At the r2SCAN level, Hf2Pd4Cu3 (C2/m) shows a states at the Fermi level per eV per atom of its element (Hf 5d) of 0.78, a states at the Fermi level per eV per atom of its element (Pd 4d) of 0.16 and a states at the Fermi level per eV per atom of its element (Cu 3d) of 0.091.
According to r²SCAN+rVV10, Cs₂AgNbSe₄ (Fddd) has a computed band gap of 2.10 eV.
According to MACE-MPA-0 (machine-learned potential), Ru₄PtAl₅ (P4/mmm) has a formation energy of -0.77 eV per atom.
At the r²SCAN+U level, KRa2Ni2F9 (R3m) shows a formation energy of -3.21 eV per atom.
At the HSE06 level, Nb4Mo3Pt (Pmmm) (+3% biaxial strain in the (001) plane) shows a volume of 17.0 Å³ per atom.
At the r²SCAN+rVV10 level, the La₆SnP₄(010) surface (Cmcm) (2 La termination above LaSn) shows an outer atoms move out from slab middle (La) of -0.17 Å.
At the MACE-MPA-0 (machine-learned potential) level, Ti3Pt4 (I4/mmm) shows a shear modulus (Hill average) of 48.75 GPa, a Young's modulus (Hill average) of 133.2 GPa, an elastic constant C11 of 186.6 GPa, an elastic constant C12 of 168.9 GPa, an elastic constant C13 of 139.2 GPa and an elastic constant C33 of 226.5 GPa.
According to r²SCAN+rVV10, C6H4Cl2CuN2S (P21/m) has an elastic constant (C11) of 30.9 GPa, an elastic constant (C12) of 10.7 GPa, an elastic constant (C13) of 10.4 GPa, an elastic constant (C22) of 69.3 GPa, an elastic constant (C23) of 16.7 GPa and an elastic constant (C33) of 30.8 GPa.
According to r2SCAN, CaLaNi (Cmcm) has a formation energy of -0.17 eV per atom.
According to r²SCAN+U, Rb₃U₂PuO₉ (P3m1) has a net magnetic moment of 0.00 μB per atom.
According to r2SCAN, Zr₂Rh₄In₃ (C2/m) has a unscreened plasma energy of free electrons of 3.75 eV, a least unscreened plasma energy over polarisations of 2.68 eV, a lowest plasmon of 13.67 eV, a sunlight absorbed by an opaque piece of 46 %, a daylight through a 10 nm film of 20 % and a width of hyperbolic range of 0.07 eV.
At the r²SCAN+rVV10 with HSE06 band edges level, an oxygen monovacancy (V_O) in tungsten tetrabromide oxide (I4) (Δμ from equilibrium with the host's decomposition products) (remark: further charges may be stable) shows a formation energy with Fermi level in mid gap of 0.44 eV.
At the r2SCAN level, Ti₆Al₂O (P-3m1) shows a resistivity times mean free path along worst axis of 41.3 ×10⁻¹⁶ Ω m².
According to r²SCAN+D4, Li₄LaTe₄ (P-3m1) has a density of 4.56 g/cm³ and a states at Fermi level of 0.575 per eV per atom.
At the r2SCAN level, Tb₃In₅S₁₂ (P2₁/m) (remark: 4f levels left out) shows a computed band gap of 1.92 eV.
According to r2SCAN, 312 MAX phase Ti₃SnC₂ has a nearest neighbours (Ti–C) of 2.09 Å and a nearest neighbours (Ti–Sn) of 2.96 Å.
According to r2SCAN, Li8Pb3 (R-3m) has a plasma energy (a) of 4.5 eV and a plasma energy (c) of 2.7 eV.
At the HSE06 level, Na₂Tl(CO₃)(PO₄) (P2₁/m) shows a computed band gap of 2.97 eV.
At the HSE06 level, Ba₁₁InAs₉ (Iba2) shows a computed least direct gap of 1.53 eV and a computed band gap with spin-orbit coupling of 1.48 eV.
At the r²SCAN+rVV10 level, monolayer SnS on Sb(0001) shows a unrelaxed work of separation of 0.338 J/m², a spacing of 3.194 Å, a work function of the contact of 4.245 eV and a change of vacuum level on adding the sheet of -0.089 eV.
According to r²SCAN + spin-orbit coupling, PtSeS (P3m1) (remark: The undoped crystal's own electrons and holes change the coefficient by 10 μV/K or more up to 10¹⁸ per cm³ at 300 K, up to 10¹⁹ at 600 K and up to 10²⁰ at 900 K, and the second set's often at heavier doping and lower temperature too. Those values, of which some even have their sign reversed, hang on the gap, and on giving electrons and holes the same relaxation time. r2SCAN usually makes a gap too narrow. HSE06 gives these bands a gap of 0.58 eV) has a undoped carriers of each sign (300 K) of 1.5e+17 per cm³, a undoped carriers of each sign (600 K) of 7.3e+18 per cm³ and a undoped carriers of each sign (900 K) of 3.9e+19 per cm³.
At the r2SCAN level, NdMn₂ (Ama2) shows a plasma frequency of 1.76 eV, a rms Fermi velocity of 2.01 ×10⁵ m/s, a resistivity times mean free path of 34.2 ×10⁻¹⁶ Ω m², a lowest plasma frequency of 1.53 eV, a highest plasma frequency of 2.06 eV and a resistivity times mean free path along best axis of 26.0 ×10⁻¹⁶ Ω m².
According to r2SCAN, ScAu2In2 (Pmmn) has a unscreened plasma energy of free electrons of 4.17 eV, a least unscreened plasma energy over polarisations of 2.05 eV, a lowest plasmon of 11.14 eV, a plasmonic quality −ε1/ε2 at 633 nm of 0.14, a sunlight absorbed by an opaque piece of 39 % and a daylight through a 10 nm film of 19 %.
According to HSE06, RbKGa₂H₈ (R-3) has a computed least direct gap of 6.24 eV and a computed band gap with spin-orbit coupling of 6.05 eV.
At the HSE06 + spin-orbit coupling level, electrons in Hf₂ZrNi₄Bi₂Sb₂ (I-42m) shows a highest power factor over relaxation time (300 K) of 10 ×10¹⁰ W/(m K² s), a highest power factor over relaxation time (600 K) of 35 ×10¹⁰ W/(m K² s) and a highest power factor over relaxation time (900 K) of 67 ×10¹⁰ W/(m K² s).
At the r²SCAN with HSE06 band edges level, rhodium replacing carbon (Rh_C) in 4H-carborundum (2a site at x = 0, y = 0, z = 0.19, growth conditions giving the lowest defect formation energy) shows a formation energy with Fermi level at valence band top (charge +1) of 3.15 eV, a formation energy with Fermi level at valence band top (charge 0) of 5.68 eV and a formation energy with Fermi level at valence band top (charge -1) of 8.41 eV.
At the r2SCAN level, SrAlRuO₆ (P312) shows an electron density of states mass of 4.6 m_e, an effective density of conduction states at 300 K of 2.4e+20 per cm³, a distance to the next conduction band of its spin of 0.33 eV, a hole mass of 2.5 m_e, a hole density of states mass of 3.7 m_e and an effective density of valence states at 300 K of 1.8e+20 per cm³.
At the LDA level, MnAu2Ag6 (P-1) shows a density of states within about 0.2 eV of the Fermi level of 0.370 states/eV per atom, a spin polarisation near the Fermi level of -22.80 % and a largest spin moment on one atom of 3.823 μB.
At the r²SCAN+rVV10 with HSE06 band edges level, F-43m LiZnN(110)/F-43m ZnTe(110) shows a valence offset (film less substrate) of -0.40 eV and a conduction offset (film less substrate) of -0.53 eV.
According to r²SCAN+rVV10, Rh(001) in contact with LiGaO₂(010) has a spacing of 1.71 Å.
At the r²SCAN+U level, Ti₃VO₈ (C222) shows a hole mass (along c) of 3.8 m_e and a hole mass (along a) of 6.2 m_e.
At the LDA level, CHF3 (P63) (at 3 GPa) shows a volume of 8.9 Å³ per atom.